Computed values

Crystal, Symmetry, Functional, Result
Bi2TiAlO6, Amm2, DFT (PBEsol), cell volume V 236.7 Å³; number of formula units Z 2; volume per atom 11.84 Å³
AlB2-type magnesium diboride, -, r2SCAN meta-GGA, cell volume V (3 atoms) 28.65 Å³
ScTaN2, P63/mmc, PET-MAD-S 1.6 (machine-learned potential), cell volume V 85.85 Å³; number of atoms in the cell 8; volume per atom 10.73 Å³
O1-cobalt dioxide, -, r²SCAN+U, cell volume V 31.44 Å³; number of formula units Z 1; volume per atom 10.48 Å³
GaGeO3, P-31m, SevenNet-0 (machine-learned potential), cell volume V 131.0 Å³; number of atoms in the cell 10; volume per atom 13.10 Å³
NaLi7HfO6, P1, DFT (PBEsol), cell volume V (Z = 1) 141.7 Å³
Pd3Ni7, C2/m, DFT (PBEsol), cell volume V (20 atoms) 235.1 Å³
KZnSb, F-43m, DFT-LDA, cell volume V (Z = 4) 310.2 Å³
BaCaHfTiO6, I-4, DFT-LDA, cell volume V 247.8 Å³; number of formula units Z 2
hafnium ditelluride, P-3m1, DFT-LDA, cell volume V (3 atoms) 82.28 Å³
AgIn, P4/mmm, PET-OMat-S (machine-learned potential), cell volume V 42.09 Å³; number of formula units Z 1
CdIn31P31Te, R3m, r²SCAN+rVV10, "cell volume V (hexagonal axes, 192 atoms) 4944 Å³"
Al4B4N7P, Pm, rVV10, cell volume V (16 atoms) 183.6 Å³; volume per atom 11.47 Å³
InAl3N3Sb, P3m1, r²SCAN+rVV10, cell volume V 118.9 Å³; number of atoms in the cell 8
Zr2Ta3Ge4, P21/c, r2SCAN meta-GGA, cell volume V (18 atoms) 313.2 Å³
Cu2HgSnTe4, I-42m, r2SCAN meta-GGA, cell volume V (16 atoms) 484.3 Å³; volume per atom 30.27 Å³